DFT results

Q: What does r2SCAN with spin–orbit coupling give for free carriers (electrons) in Ca2AgSi3 (space group Fmmm, orthorhombic) (remark: The undoped crystal's own electrons and holes change the coefficient by 10 μV/K or more up to 10²⁰ per cm³ at 300 K, up to 10²¹ at 600 K and up to 10²¹ at 900 K, and the second set's often at heavier doping and lower temperature too. Those values hang on the overlap, and on giving electrons and holes the same relaxation time. r2SCAN can close a real gap. HSE06 gives these bands no gap)?
A: The Seebeck coefficient (1e+18 cm⁻³ doping, 600 K) is -10 uV/K, the Seebeck coefficient (1e+19 cm⁻³ doping, 600 K) is -10 uV/K, the Seebeck coefficient (1e+20 cm⁻³ doping, 600 K) is -10 uV/K and the Seebeck coefficient (1e+21 cm⁻³ doping, 600 K) is -23 uV/K.

Q: What does HSE06 with spin–orbit coupling give for free holes in Cd3BeO4 (space group Pmn2_1, orthorhombic)?
A: The Seebeck coefficient (1e+18 cm⁻³ doping, 600 K) is 726 uV/K, the Seebeck coefficient (1e+19 cm⁻³ doping, 600 K) is 529 uV/K, the Seebeck coefficient (1e+20 cm⁻³ doping, 600 K) is 338 uV/K and the Seebeck coefficient (1e+21 cm⁻³ doping, 600 K) is 181 uV/K.

Q: What does r2SCAN with spin–orbit coupling give for free carriers (electrons) in Ag2SnSe3 (space group Imm2, orthorhombic) (remark: The undoped crystal's own electrons and holes change the coefficient by 10 μV/K or more up to 10¹⁹ per cm³ at 300 K, up to 10²⁰ at 600 K and up to 10²⁰ at 900 K, and the second set's often at heavier doping and lower temperature too. Those values hang on the overlap, and on giving electrons and holes the same relaxation time. r2SCAN can close a real gap)?
A: The Seebeck coefficient (1e+18 cm⁻³ doping, 600 K) is -21 uV/K, the Seebeck coefficient (1e+19 cm⁻³ doping, 600 K) is -35 uV/K, the Seebeck coefficient (1e+20 cm⁻³ doping, 600 K) is -107 uV/K and the Seebeck coefficient (1e+21 cm⁻³ doping, 600 K) is -47 uV/K.

Q: What does r2SCAN with spin–orbit coupling give for holes in Pb2(C2O4)Cl2 (space group C2/m)?
A: The Seebeck coefficient (1e+18 cm⁻³ doping, 600 K) is 793 uV/K, the Seebeck coefficient (1e+19 cm⁻³ doping, 600 K) is 595 uV/K, the Seebeck coefficient (1e+20 cm⁻³ doping, 600 K) is 397 uV/K and the Seebeck coefficient (1e+21 cm⁻³ doping, 600 K) is 202 uV/K.

Q: What does r2SCAN with spin–orbit coupling give for electrons in IrAsP (space group P21/c) (remark: The undoped crystal's own electrons and holes change the coefficient by 10 μV/K or more up to 10¹⁸ per cm³ at 900 K, and the second set's often at heavier doping and lower temperature too. Those values hang on the gap, and on giving electrons and holes the same relaxation time. r2SCAN usually makes a gap too narrow. HSE06 gives these bands a gap of 1.30 eV)?
A: The Seebeck coefficient (1e+18 cm⁻³ doping, 600 K) is -606 uV/K, the Seebeck coefficient (1e+19 cm⁻³ doping, 600 K) is -410 uV/K, the Seebeck coefficient (1e+20 cm⁻³ doping, 600 K) is -223 uV/K and the Seebeck coefficient (1e+21 cm⁻³ doping, 600 K) is -107 uV/K.

Q: What does r2SCAN with spin–orbit coupling give for free holes in Li4NH (space group I4_1/a, tetragonal)?
A: The Seebeck coefficient (1e+18 cm⁻³ doping, 600 K) is 820 uV/K, the Seebeck coefficient (1e+19 cm⁻³ doping, 600 K) is 622 uV/K, the Seebeck coefficient (1e+20 cm⁻³ doping, 600 K) is 424 uV/K and the Seebeck coefficient (1e+21 cm⁻³ doping, 600 K) is 227 uV/K.

Q: What does r2SCAN with spin–orbit coupling give for electrons in GeO (space group Pmn21)?
A: The Seebeck coefficient (1e+18 cm⁻³ doping, 600 K) is -610 uV/K, the Seebeck coefficient (1e+19 cm⁻³ doping, 600 K) is -412 uV/K, the Seebeck coefficient (1e+20 cm⁻³ doping, 600 K) is -221 uV/K and the Seebeck coefficient (1e+21 cm⁻³ doping, 600 K) is -72 uV/K.

Q: What does HSE06 with spin–orbit coupling give for free carriers (electrons) in Sc2Se3 (space group C2/m, monoclinic)?
A: The Seebeck coefficient (1e+18 cm⁻³ doping, 600 K) is -593 uV/K, the Seebeck coefficient (1e+19 cm⁻³ doping, 600 K) is -396 uV/K, the Seebeck coefficient (1e+20 cm⁻³ doping, 600 K) is -208 uV/K and the Seebeck coefficient (1e+21 cm⁻³ doping, 600 K) is -62 uV/K.

Q: What does HSE06 with spin–orbit coupling give for free carriers (electrons) in Sr2Zn3(PO4)2(TeO3)2 (space group P2_1/c, monoclinic)?
A: The Seebeck coefficient (1e+18 cm⁻³ doping, 600 K) is -636 uV/K, the Seebeck coefficient (1e+19 cm⁻³ doping, 600 K) is -438 uV/K, the Seebeck coefficient (1e+20 cm⁻³ doping, 600 K) is -244 uV/K and the Seebeck coefficient (1e+21 cm⁻³ doping, 600 K) is -85 uV/K.

Q: What does HSE06 with spin–orbit coupling give for free holes in LaBi (space group Fm-3m, cubic)?
A: The Seebeck coefficient (1e+18 cm⁻³ doping, 600 K) is -18 uV/K, the Seebeck coefficient (1e+19 cm⁻³ doping, 600 K) is -18 uV/K, the Seebeck coefficient (1e+20 cm⁻³ doping, 600 K) is -16 uV/K and the Seebeck coefficient (1e+21 cm⁻³ doping, 600 K) is 33 uV/K.

Task: estimate the HSE06 with spin–orbit coupling result for free holes in BiS2 (space group C2/m, monoclinic).
Answer: Seebeck coefficient (1e+18 cm⁻³ doping, 600 K) 750 uV/K, Seebeck coefficient (1e+19 cm⁻³ doping, 600 K) 551 uV/K, Seebeck coefficient (1e+20 cm⁻³ doping, 600 K) 354 uV/K and Seebeck coefficient (1e+21 cm⁻³ doping, 600 K) 164 uV/K

Q: What does r2SCAN with spin–orbit coupling give for free carriers (electrons) in Y3CuGeSe7 (space group P6_3, hexagonal)?
A: The Seebeck coefficient (1e+18 cm⁻³ doping, 600 K) is -566 uV/K, the Seebeck coefficient (1e+19 cm⁻³ doping, 600 K) is -369 uV/K, the Seebeck coefficient (1e+20 cm⁻³ doping, 600 K) is -186 uV/K and the Seebeck coefficient (1e+21 cm⁻³ doping, 600 K) is -48 uV/K.

Q: What does HSE06 with spin–orbit coupling give for free carriers (electrons) in Ba2ScGaO5 (space group Imma, orthorhombic)?
A: The Seebeck coefficient (1e+18 cm⁻³ doping, 600 K) is -517 uV/K, the Seebeck coefficient (1e+19 cm⁻³ doping, 600 K) is -321 uV/K, the Seebeck coefficient (1e+20 cm⁻³ doping, 600 K) is -143 uV/K and the Seebeck coefficient (1e+21 cm⁻³ doping, 600 K) is -39 uV/K.

Task: estimate the HSE06 with spin–orbit coupling result for free carriers (electrons) in NASICON-type PbTi4(PO4)6 (remark: The electrons are so heavy that they may hop rather than move in bands, which the calculation assumes).
Answer: Seebeck coefficient (1e+18 cm⁻³ doping, 600 K) -885 uV/K, Seebeck coefficient (1e+19 cm⁻³ doping, 600 K) -687 uV/K, Seebeck coefficient (1e+20 cm⁻³ doping, 600 K) -489 uV/K and Seebeck coefficient (1e+21 cm⁻³ doping, 600 K) -291 uV/K

Task: estimate the HSE06 with spin–orbit coupling result for free holes in cubic PbZrO3.
Answer: Seebeck coefficient (1e+18 cm⁻³ doping, 600 K) 693 uV/K, Seebeck coefficient (1e+19 cm⁻³ doping, 600 K) 496 uV/K, Seebeck coefficient (1e+20 cm⁻³ doping, 600 K) 310 uV/K and Seebeck coefficient (1e+21 cm⁻³ doping, 600 K) 174 uV/K

Q: What does r2SCAN with spin–orbit coupling give for free carriers (electrons) in KCdCl3 (space group Pnma, orthorhombic)?
A: The Seebeck coefficient (1e+18 cm⁻³ doping, 600 K) is -480 uV/K, the Seebeck coefficient (1e+19 cm⁻³ doping, 600 K) is -285 uV/K and the Seebeck coefficient (1e+20 cm⁻³ doping, 600 K) is -114 uV/K.